Compound; Space group; System; Method; Remark; Result
C14H8N2O2; P21/c; -; r2SCAN+rVV10; -; "nitrogen 2p occupation number per atom 3.6; mean energy of the filled nitrogen 2p states measured from the valence band edge -3.80 eV"
AuTa2S6; C2/m; -; r2SCAN+rVV10; -; "imaginary part of the dielectric constant due to interband transitions at 3 eV 7.7; imaginary part of the dielectric constant due to interband transitions at 5 eV 9.2"
Nb5Ti; C2/m, #12; Ti-site Zr, 1 of 4 replaced; GGA-PBEsol; -; density of states within about 0.4 eV of the Fermi energy 1.435 states/eV per atom
AuCoTi4; P4/mmm, #123; -; r²SCAN; -; bulk modulus B 144 GPa
In2CuMg; P4mm, #99; -; r²SCAN; -; "plasma energy ħω_p 8.66 eV; √⟨v_F²⟩ 12.0 ×10⁵ m/s; ρ_0λ product 8.49 ×10⁻¹⁶ Ω m²; minimum plasma frequency 8.19 eV; maximum plasma energy ħω_p 8.88 eV; ρ_0λ along the best axis 8.25 ×10⁻¹⁶ Ω m²"
NbSeSH; R3m, #160; -; DD-r2SCANH; -; calculated band-gap energy 2.21 eV
CdBaS2O8; R-3, #148; lattice fixed to that of BaMgS2O8; r2SCAN+D4; -; "lowest zone-center optical phonon frequency (negative if imaginary) 101.6 cm^-1; direction-averaged optical dielectric constant 2.904; isotropically averaged refractive index n(λ → ∞) 1.704; birefringence n_∥ − n_⊥ relative to the optic axis -0.020"
MgBaP2O7; P2_1/c, #14; -; HSE; -; "calculated lowest direct bandgap 7.29 eV; calculated band gap with SOC 7.29 eV"
Al4GeO8; C2/m, #12; Ge-site Ga; r2SCAN with HSE06 band edges; further charges may be stable; "acceptor ionization energy (0/1-) 1.78 eV; (0/1-) thermodynamic transition level below the conduction band edge 4.17 eV"
MoTl2O4; C2, #5; -; r²SCAN; -; "mean Tl on-site force constant 34 N/m; mean Mo on-site force constant 929 N/m; mean O on-site force constant 220 N/m"
CaCu2GaS4; I-42m; -; r²SCAN; -; worst-axis ρ_0λ 273 ×10⁻¹⁶ Ω m²
ZnCaO2; Pmmn, #59; -; revTPSS; -; calculated smallest valence-to-conduction band gap at the same k-point 2.831 eV
TaCoAl; Cmcm; -; r2SCAN + spin-orbit coupling; -; "m_orb(Co) for M ∥ b 0.055 μB; orbital moment μ_L of Co for spins parallel to the c axis 0.046 μB"
MnCs3O3; P-1, #2; 300 K; r2SCAN+U; -; "phonon thermal conductivity in the a direction inside one 100 nm grain 0.78 W/mK; lattice contribution to the thermal conductivity along b within one grain of size 100 nm 0.70 W/mK; lattice thermal conductivity along the c axis within a single 100 nm grain 0.72 W/mK"
C18H10Cl2N4O4; P-1, #2; -; r2SCAN+rVV10; -; m_e* 2.20 m0
RhCu2Al4; Cmmm; -; GGA-PBEsol; -; formation energy from the elements -0.50 eV per atom